crystal	space group	functional	median phonon energy weighted by contribution to the resistivity at 77 K [meV]
LaPdGa	Pnma	r2SCAN meta-GGA	8.1
Bi2InSe4	R-3m, No. 166	PBEsol + spin-orbit coupling	7.1